Calculated properties

Compound & Space group & Functional & Result \\
\hline
Cu2NiO2 & P-3m1, #164 & PBEsol+U+SOC & density of states within about 0.2 eV of the Fermi level 0.332 states/eV per atom; largest spin moment on one atom 1.652 μB; largest orbital moment on one atom, in size 0.159 μB \\
Sr2Cu4GeSb3 & P-4m2, #115 & r2SCAN meta-GGA & states at the Fermi level 0.28 per eV per atom \\